Calculated properties

Mg<sub>5</sub>Te<sub>4</sub>S (space group No. 156); r²SCAN+rVV10 and r²SCAN; frequency of the strongest IR mode: 255 cm⁻¹; maximum IR mode intensity: 1231 km/mol; ΣI_IR: 2985 km/mol; highest longitudinal-optic (LO) polar mode frequency: 389 cm⁻¹
dreyerite (BiVO<sub>4</sub>); r2SCAN; frequency of the strongest IR mode: 744 cm⁻¹; maximum IR mode intensity: 3710 km/mol; ΣI_IR: 8373 km/mol; highest longitudinal-optic (LO) polar mode frequency: 928 cm⁻¹
NiNbO<sub>4</sub> (nickel niobium oxide) (space group No. 109); r²SCAN+U and HSE06; frequency of the strongest IR mode: 390 cm⁻¹; maximum IR mode intensity: 1898 km/mol; ΣI_IR: 8234 km/mol; highest longitudinal-optic (LO) polar mode frequency: 793 cm⁻¹
Ca<sub>3</sub>(BH<sub>4</sub>)<sub>3</sub>(BO<sub>3</sub>) (space group No. 36); r2SCAN; frequency of the strongest IR mode: 1277 cm⁻¹; maximum IR mode intensity: 1054 km/mol; ΣI_IR: 9798 km/mol; highest longitudinal-optic (LO) polar mode frequency: 2496 cm⁻¹
BiHfSbO<sub>6</sub> (space group No. 163); r2SCAN; frequency of the strongest IR mode: 384 cm⁻¹; maximum IR mode intensity: 2737 km/mol; ΣI_IR: 9879 km/mol; highest longitudinal-optic (LO) polar mode frequency: 674 cm⁻¹
Ba<sub>2</sub>MnO<sub>4</sub> (barium manganese oxide) (space group No. 139); r²SCAN+U and HSE06; frequency of the strongest IR mode: 54 cm⁻¹; maximum IR mode intensity: 6783 km/mol; ΣI_IR: 10454 km/mol; highest longitudinal-optic (LO) polar mode frequency: 615 cm⁻¹
GaTaO4 (space group I41md); r2SCAN; frequency of the strongest IR mode: 226 cm⁻¹; maximum IR mode intensity: 1811 km/mol; ΣI_IR: 7605 km/mol; highest longitudinal-optic (LO) polar mode frequency: 824 cm⁻¹
tetragonal TmAgTe2; r²SCAN+rVV10 and r²SCAN; frequency of the strongest IR mode: 116 cm⁻¹; maximum IR mode intensity: 260 km/mol; ΣI_IR: 694 km/mol; highest longitudinal-optic (LO) polar mode frequency: 167 cm⁻¹
anticotunnite Li<sub>2</sub>S; r2SCAN; frequency of the strongest IR mode: 206 cm⁻¹; maximum IR mode intensity: 333 km/mol; ΣI_IR: 1311 km/mol; highest longitudinal-optic (LO) polar mode frequency: 499 cm⁻¹
Ag2AlCoF7 (space group P-1); r²SCAN+U and HSE06; frequency of the strongest IR mode: 599 cm⁻¹; maximum IR mode intensity: 449 km/mol; ΣI_IR: 2856 km/mol; highest longitudinal-optic (LO) polar mode frequency: 681 cm⁻¹
Sr6Co3FeO12 (space group C2); r²SCAN+U and PBEsol+U; frequency of the strongest IR mode: 265 cm⁻¹; maximum IR mode intensity: 2270 km/mol; ΣI_IR: 14368 km/mol; highest longitudinal-optic (LO) polar mode frequency: 638 cm⁻¹
MnNbMoO<sub>6</sub> (manganese niobium molybdenum oxide) (space group No. 102); r²SCAN+U and HSE06; frequency of the strongest IR mode: 477 cm⁻¹; maximum IR mode intensity: 4525 km/mol; ΣI_IR: 17972 km/mol; highest longitudinal-optic (LO) polar mode frequency: 825 cm⁻¹
Sr<sub>2</sub>CaS<sub>3</sub> (strontium calcium sulfide) (space group No. 164); r²SCAN+rVV10 and r²SCAN; frequency of the strongest IR mode: 209 cm⁻¹; maximum IR mode intensity: 929 km/mol; ΣI_IR: 2279 km/mol; highest longitudinal-optic (LO) polar mode frequency: 320 cm⁻¹
MgMnGaO<sub>4</sub> (magnesium manganese gallium oxide) (space group No. 91); r²SCAN+U and HSE06; frequency of the strongest IR mode: 490 cm⁻¹; maximum IR mode intensity: 1782 km/mol; ΣI_IR: 4747 km/mol; highest longitudinal-optic (LO) polar mode frequency: 763 cm⁻¹
BaCrO<sub>4</sub> (barium chromium oxide) (space group No. 14); r2SCAN; frequency of the strongest IR mode: 884 cm⁻¹; maximum IR mode intensity: 629 km/mol; ΣI_IR: 3154 km/mol; highest longitudinal-optic (LO) polar mode frequency: 1005 cm⁻¹
AgInSeS (space group No. 9); r²SCAN+rVV10 and r²SCAN; frequency of the strongest IR mode: 311 cm⁻¹; maximum IR mode intensity: 194 km/mol; ΣI_IR: 859 km/mol; highest longitudinal-optic (LO) polar mode frequency: 336 cm⁻¹
RbCu<sub>2</sub>VS<sub>4</sub> (rubidium copper vanadium sulfide) (space group No. 40); r2SCAN; frequency of the strongest IR mode: 483 cm⁻¹; maximum IR mode intensity: 236 km/mol; ΣI_IR: 993 km/mol; highest longitudinal-optic (LO) polar mode frequency: 496 cm⁻¹
ZnSc2VO6 (space group P1); r²SCAN+U and HSE06; frequency of the strongest IR mode: 334 cm⁻¹; maximum IR mode intensity: 1383 km/mol; ΣI_IR: 11602 km/mol; highest longitudinal-optic (LO) polar mode frequency: 821 cm⁻¹
Sm2Sn2O7 (space group Fd-3m); r2SCAN; frequency of the strongest IR mode: 354 cm⁻¹; maximum IR mode intensity: 4733 km/mol; ΣI_IR: 8581 km/mol; highest longitudinal-optic (LO) polar mode frequency: 680 cm⁻¹
CH<sub>3</sub>LaO<sub>7</sub>S (space group No. 78); r²SCAN+rVV10 and r²SCAN; frequency of the strongest IR mode: 3469 cm⁻¹; maximum IR mode intensity: 1270 km/mol; ΣI_IR: 9416 km/mol; highest longitudinal-optic (LO) polar mode frequency: 3663 cm⁻¹
TlI<sub>3</sub> (thallium iodide) (space group No. 62); r²SCAN+rVV10 and r²SCAN; frequency of the strongest IR mode: 154 cm⁻¹; maximum IR mode intensity: 66.0 km/mol; ΣI_IR: 334 km/mol; highest longitudinal-optic (LO) polar mode frequency: 163 cm⁻¹
Cu<sub>3</sub>VSe<sub>2</sub>S<sub>2</sub> (space group No. 35); r2SCAN; frequency of the strongest IR mode: 440 cm⁻¹; maximum IR mode intensity: 166 km/mol; ΣI_IR: 395 km/mol; highest longitudinal-optic (LO) polar mode frequency: 448 cm⁻¹
ZnHfN<sub>2</sub> (zinc hafnium nitride) (space group No. 156); r2SCAN; frequency of the strongest IR mode: 269 cm⁻¹; maximum IR mode intensity: 4522 km/mol; ΣI_IR: 6203 km/mol; highest longitudinal-optic (LO) polar mode frequency: 751 cm⁻¹
Ca3TeO6 (space group P21/c); r2SCAN; frequency of the strongest IR mode: 413 cm⁻¹; maximum IR mode intensity: 866 km/mol; ΣI_IR: 6750 km/mol; highest longitudinal-optic (LO) polar mode frequency: 747 cm⁻¹